Simulation summary

At the r2SCAN+rVV10 level, La3RhSe2 (I4/mmm) shows a volume of the conventional unit cell (12 atoms) of 333.6 Å³.